{"formula": "Ir (111) in contact with LiYF₄ (112)", "xc": "r2SCAN+rVV10 with HSE06 band edges", "Φ_Bn [eV]": 4.87}
{"formula": "sodium lithium uranium selenide Na₃LiU₃Se₈", "sg": "R3̄m", "xc": "r2SCAN+rVV10 shifted to the HSE06 gap", "calculated energy difference ΔE (absorption onset minus band gap) [eV]": 0.02, "direct absorption onset at α = 10 μm⁻¹ [eV]": 2.24, "α_dir(589 nm) [per μm]": 0.00, "limiting efficiency of a 0.5-micrometre-thick solar cell based on the direct absorption spectrum [%]": 18.2}